Computed values

Task: estimate the r²SCAN, harmonic result for Ga3Ti4 (P6/mmm).
Answer: ratio of the frequencies just above and just below the lowest phonon gap in r2SCAN (1 for a gapless spectrum) 1, phonon zero-point energy computed with the r2SCAN functional 37.9 meV atom⁻¹ and phonon entropy at 298 K calculated with r2SCAN 192.5 J/(mol K)

Q: What does r²SCAN, harmonic give for HfMnRh2 (Fm-3m)?
A: The ratio of the frequencies just above and just below the lowest phonon gap in r2SCAN (1 for a gapless spectrum) is 1.13, the phonon zero-point energy computed with the r2SCAN functional is 29.5 meV atom⁻¹ and the phonon entropy at 298 K calculated with r2SCAN is 133.6 J/(mol K).

Q: What does r²SCAN, harmonic give for BeLi2Cl4 (I-42m)?
A: The ratio of the frequencies just above and just below the lowest phonon gap in r2SCAN (1 for a gapless spectrum) is 1.19, the phonon zero-point energy computed with the r2SCAN functional is 47.2 meV atom⁻¹ and the phonon entropy at 298 K calculated with r2SCAN is 196.7 J/(mol K).

In the lab, Mg(OH)2 (P-3m1) shows a standard entropy of 63.1 J/(mol K) (298 K, heat capacity calorimetry).
Q: What does r²SCAN+D3, harmonic give for Mg(OH)2 (Pmn21)?
A: The ratio of the frequencies just above and just below the lowest phonon gap in r2SCAN (1 for a gapless spectrum) is 3.47, the phonon zero-point energy computed with the r2SCAN functional is 168.8 meV atom⁻¹ and the phonon entropy at 298 K calculated with r2SCAN is 59.0 J/(mol K).